formula, symmetry, functional, calculated band-gap energy [eV]
Co5 Cu1 Ga4, P4/mmm, GGA-PBEsol, 0.00